Hg₃STe₂ in Cmc2₁, orthorhombic; SG4; volume: 31 Å³ per atom
zirconium cobalt arsenide (Zr₆CoAs₂) in P6̄2m, hexagonal; r2SCAN meta-GGA; superconducting gap: 0.23 meV; gap spread: 64 %; London penetration depth: 75 nm; coherence length: 200 nm; Sommerfeld coefficient with phonon enhancement: 23 mJ/(K² mol of formula units); states of both spins at Fermi level: 0.73 per eV per atom
gadolinium cobalt silicide (GdCo₉Si₂) in I4₁/amd, tetragonal; r2SCAN meta-GGA; site moments (Gd): -7.25 μB; site moments (Si): -0.08 μB
Tl2Rh2PuO6 in C2/m; r2SCAN meta-GGA; energy above hull: 58 meV/atom; cohesive energy: 4.72 eV/atom; density: 9.18 g/cm³; formation energy with spin-orbit coupling: -1.492 eV/atom
LiGeBO₄ in I4̄, tetragonal, Mg on the Li site; r2SCAN with HSE06 band edges; transition level above valence band (+1/-1): 5.29 eV; transition level below conduction band (+1/-1): 1.50 eV
Sr3Pd2Ag in Pnma; r2SCAN meta-GGA; nearest neighbours (Pd–Ag): 2.74 Å; nearest neighbours (Sr–Pd): 3.16 Å; nearest neighbours (Sr–Ag): 3.17 Å
iridium aluminum oxide (IrAlO₄) in I4₁md, tetragonal; HSEsol; calculated band gap: 0.0 eV
sodium carbide (Na₂C₂) in I4₁/acd, tetragonal; r2SCAN meta-GGA; electrons per atom (filled shells, C 2p): 3.3; band centre from the valence band top (filled shells, C 2p): -1.42 eV
intermetallic Zr₂FePtBi₂ in I4̄2d, tetragonal; r2SCAN meta-GGA; mean Bader basin volume (Zr): 15.7 Å³; mean Bader basin volume (Fe): 16.8 Å³; mean Bader basin volume (Pt): 25.4 Å³; mean Bader basin volume (Bi): 27.3 Å³
intermetallic Ba₂RhIrSn₄ in Amm2, orthorhombic; r2SCAN meta-GGA; mean interband ε2 from 800 to 2500 nm: 23
magnesium indium selenide (Mg₃In₂Se₆) in R3, rhombohedral; r2SCAN+rVV10; spontaneous polarisation: 49.3 μC/cm²; switching barrier upper bound: 44.0 meV/atom; polar well depth upper bound: 37.7 meV/atom; ideal switching field upper bound: 18.5 MV/cm; non-polar reference's energy above the crystal: 37.7 meV/atom
MnZn3Te4 in P-42m, +1.6% biaxial strain in the (110) plane; HSE06 hybrid DFT; lattice constant a: 6.223 Å; lattice constant c: 6.306 Å; density: 5.180 g/cm³; mean distance to the nearest neighbour: 2.690 Å; shortest distance from Zn to its first shell of neighbours: 2.679 Å; longest distance from Zn to its first shell of neighbours: 2.700 Å
CeAgH₂Br₈ in P1̄, triclinic; r2SCAN+rVV10; energy of formation: -0.9 eV per atom
intermetallic LaRuIn₄ in Pmma, orthorhombic; r2SCAN meta-GGA; resistivity times mean free path along worst axis: 32.5 ×10⁻¹⁶ Ω m²
AgIn₂AsTe₂ in I4̄m2, tetragonal; r2SCAN+rVV10; calculated band gap: 0.1 eV
LaOCl on WSSe; r2SCAN+rVV10; binding energy: 13.3 meV/Å²; spacing: 3.41 Å
intermetallic WMo₅ in P3̄m1, trigonal; DFT (PBEsol); volume: 15 Å³ per atom
Fe8Al2Si in C2/m; r2SCAN meta-GGA; states at the Fermi level: 0.58 per eV per atom
intermetallic CaMg₃Ag₂ in P6₃/mmc, hexagonal; r2SCAN meta-GGA; electrons per atom (filled shells, Ag 4d): 9.9; band centre from the Fermi level (filled shells, Ag 4d): -5.16 eV
intermetallic MgZnAl in Pnma, orthorhombic; r2SCAN meta-GGA; field gradient Vzz (Mg): 0.12 ×10²¹ V/m²; field gradient's asymmetry (Mg): 0.70; quadrupole coupling size (Mg): 0.586 MHz; highest NQR line (Mg): 0.163 MHz; field gradient Vzz (Zn): 3.24 ×10²¹ V/m²; field gradient's asymmetry (Zn): 0.40
In₃AsS₃ in Cm, monoclinic; r2SCAN + spin-orbit coupling (remark: The undoped crystal's own electrons and holes change the coefficient by 10 μV/K or more up to 10¹⁹ per cm³ at 900 K, and the second set's often at heavier doping and lower temperature too. Those values hang on the gap, and on giving electrons and holes the same relaxation time. r2SCAN usually makes a gap too narrow. HSE06 gives these bands a gap of 1.25 eV); undoped Seebeck coefficient (best conducting, 600 K): -188 μV/K; undoped Seebeck coefficient (best conducting, 900 K): -112 μV/K; undoped Seebeck coefficient (second, 600 K): -662 μV/K; undoped Seebeck coefficient (second, 900 K): -464 μV/K; undoped Seebeck coefficient (third, 600 K): -604 μV/K; undoped Seebeck coefficient (third, 900 K): -427 μV/K
Cu₂SiSe₂S in Cc, monoclinic; r2SCAN meta-GGA; density: 4.92 g/cm³; energy above competing phases: 38 meV/atom; cohesive energy: 3.81 eV/atom
anosovite-type Ta₃N₅, positive charge carriers (holes); r2SCAN + spin-orbit coupling; Seebeck coefficient at 300 K (doping 1e+18 per cm³): 514 μV/K; Seebeck coefficient at 300 K (doping 1e+19 per cm³): 320 μV/K; Seebeck coefficient at 300 K (doping 1e+20 per cm³): 152 μV/K; Seebeck coefficient at 300 K (doping 1e+21 per cm³): 42 μV/K
LaNiO2 in P4/mmm, +2.4% uniaxial strain along [001], other dimensions held; PBEsol+DMFT; largest lasting moment of a d shell in the paramagnet: 0.794 μB; largest instantaneous moment of a d shell: 1.085 μB